Computed values

According to r2SCAN, Y3NiHfN5 [C2/m] has a unit-cell volume of 508.8 Å³ and a number of formula units Z of 4.
At the r²SCAN+U level, NiAg2TeO6 [R3, No. 146] shows a unit-cell volume (hexagonal axes) of 369.0 Å³, a number of formula units Z of 3 and a volume per atom of 12.30 Å³.
At the MACE-MPA-0 (machine-learned potential) level, TlBr2I [P6_3/mmc, No. 194] (remark: doubtful: it relaxed to a cell whose proportions differ from the given one's by over 8%) shows a unit-cell volume (Z = 2) of 425.8 Å³.
According to vdW-DF-cx, IrS2 [Pnma, No. 62] has a unit-cell volume of 398.9 Å³ and a number of formula units Z of 8.
At the r2SCAN level, CuAuF6 [R-3, No. 148] shows a unit-cell volume (hexagonal axes) of 336.7 Å³ and a number of atoms in the cell of 24.
According to r2SCAN, Zn2Cd3Te5 [Imm2, No. 44] has a unit-cell volume of 648.3 Å³ and a number of formula units Z of 2.
According to PBEsol, In3Ga2N3As2 [Imm2] has a unit-cell volume (Z = 2) of 355.9 Å³.
At the r2SCAN level, Mo [Im-3m, No. 229] shows a unit-cell volume of 31.29 Å³ and a number of atoms in the cell of 2.
According to r²SCAN+rVV10, In2BiSe4I [Pnma, No. 62] has a unit-cell volume of 945.6 Å³ and a number of atoms in the cell of 32.
At the rev-vdW-DF2 level, ZrSnTe [P4/nmm] shows a unit-cell volume (Z = 2) of 145.9 Å³.
At the HSE06 level, NbNaRb2O4 [I-42m, No. 121] shows a unit-cell volume of 339.5 Å³ and a number of atoms in the cell of 16.
According to LDA, La2NBi [P4/nmm, No. 129] has a unit-cell volume of 209.0 Å³ and a number of formula units Z of 2.
At the r2SCAN level, SnPuKF6 [P3, No. 143] shows a unit-cell volume (9 atoms) of 138.5 Å³.
At the r²SCAN+rVV10 level, MoW2TaSe8 [Pmm2, No. 25] shows a unit-cell volume of 252.7 Å³ and a number of atoms in the cell of 12.
According to LDA, elpasolite-type AlNaCs2F6 has a unit-cell volume (40 atoms) of 591.3 Å³.
According to r²SCAN+rVV10, SnCaSr [Pnma, No. 62] has a unit-cell volume (12 atoms) of 414.1 Å³ and a volume per atom of 34.51 Å³.
At the SCAN level, CdSn2Se3 [I4/mmm] shows a unit-cell volume of 311.9 Å³ and a number of atoms in the cell of 12.
At the r2SCAN level, GaAl4Pt [P4/mmm, No. 123] shows a unit-cell volume (Z = 1) of 105.8 Å³.
At the optB86b-vdW level, Ta3Li [Pm-3n] shows a unit-cell volume (8 atoms) of 135.8 Å³.
At the B1WC level, Ba2CN2H2 [P-3m1, No. 164] shows a unit-cell volume of 139.2 Å³ and a number of formula units Z of 1.
According to PBE+D3, CuAu-ordered InGaP2 [P-4m2] has a unit-cell volume of 93.06 Å³, a number of formula units Z of 1 and a volume per atom of 23.27 Å³.
According to PBEsol, HfY10N12 [I4mm, No. 107] has a unit-cell volume of 1315 Å³ and a number of atoms in the cell of 92.
At the r²SCAN+D3(BJ) level, Hf3TiS2Se6 [C2/m] shows a unit-cell volume (24 atoms) of 568.9 Å³.
According to PET-MAD-S 1.6 (machine-learned potential), Sn2GeSi5 [P1, No. 1] has a unit-cell volume of 382.8 Å³ and a number of formula units Z of 2.